Computed values

r²SCAN+U run on CuNi2SbO6 (P1) finished: absolute value of the nuclear quadrupole coupling constant of antimony = 41.8 MHz, highest pure quadrupole resonance frequency of antimony = 11.5 MHz
r²SCAN+rVV10 run on KAuBr2 (R-3m) finished: absolute value of the nuclear quadrupole coupling constant of bromine = 257 MHz, highest pure quadrupole resonance frequency of bromine = 129 MHz